First-principles data

crystal; symmetry; functional; remark; result
Cs₂ZnGe₃S₈; P2₁/c; vdW-DF3-opt2; it relaxed far from the starting structure; volume of the unit cell (Z = 4) 1500 Å³
V₄SiTe₈; F4̄3m; optPBE-vdW; -; "volume of the unit cell (52 atoms) 1341 Å³; volume per atom 25.79 Å³"
CoPt3; Pm-3m; MACE-MPA-0 (machine-learned potential); -; "volume of the unit cell (Z = 1) 58.77 Å³; volume per atom 14.69 Å³"
Cd₅MgS₄Se₂; Pmm2; r2SCAN; -; "volume of the unit cell 312.4 Å³; number of atoms in the cell 12"
RuCu₅; R32; PET-OMAD-S (machine-learned potential); -; volume of the unit cell (hexagonal axes, Z = 3) 212.3 Å³
NbO₂; I4₁/amd; r2SCAN; -; "volume of the unit cell 141.8 Å³; number of formula units Z 4"
MnCu₂B₄; Immm; r2SCAN+rVV10; doubtful; volume of the unit cell (14 atoms) 119.4 Å³
Nb; Im3̄m; revTPSS; -; "volume of the unit cell 35.44 Å³; number of atoms in the cell 2"
Y2Mn12P7; P-6; PBE; -; "volume of the unit cell 268.6 Å³; number of atoms in the cell 21"
ordered LiMg₀.₅Cd₀.₅; Fm3̄m; PET-MAD-S 1.6 (machine-learned potential); -; "volume of the unit cell 291.2 Å³; number of atoms in the cell 16; volume per atom 18.20 Å³"
CaY₆Ag; P6̄m2; PBE+SOC; -; volume of the unit cell (Z = 1) 248.1 Å³
NbWO₅; C2/m; r2SCAN+U; -; "volume of the unit cell 387.5 Å³; number of atoms in the cell 28"